{"formula": "monoclinic NaSi", "sg": "C2/c", "case": "CB electrons", "xc": "r2SCAN + spin-orbit coupling", "Seebeck coefficient at 600 K (doping 1e+18 per cm³) [μV/K]": -654, "Seebeck coefficient at 600 K (doping 1e+19 per cm³) [μV/K]": -458, "Seebeck coefficient at 600 K (doping 1e+20 per cm³) [μV/K]": -270, "Seebeck coefficient at 600 K (doping 1e+21 per cm³) [μV/K]": -111}